First-principles data

DFT (r2SCAN) predicts that TaB in contact with GaP(001) has a γ_int of 1.84 J/m^2.
DFT (r2SCAN) predicts that RhIn in contact with InGaP2(001) has a γ_int of 0.67 J/m^2.